TbNiGe2 (Cmcm, #63) by r2SCAN -> Tb 5d PDOS at E_F (states/eV/Tb atom) 0.46, Ni 3d PDOS at E_F (states/eV/Ni atom) 0.46, Ge 4s PDOS at E_F (states/eV/Ge atom) 0.055, Ge 4p PDOS at E_F (states/eV/Ge atom) 0.22